First-principles data

r2SCAN meta-GGA run on SrGeS2 (Pmc21, #26) finished: upper limit of the energy barrier to polarisation reversal = 87.0 meV/atom, polar well depth ΔE per atom (upper bound) = 87.0 meV/atom, upper bound on the ideal switching field = 20.7 MV/cm, energy of the nonpolar reference structure relative to the polar phase = 87.0 meV/atom
r2SCAN meta-GGA run on Si2(CN2)N2 (Aea2) finished: upper limit of the energy barrier to polarisation reversal = 248 meV/atom, polar well depth ΔE per atom (upper bound) = 240 meV/atom, upper bound on the ideal switching field = 89.2 MV/cm, energy of the nonpolar reference structure relative to the polar phase = 248 meV/atom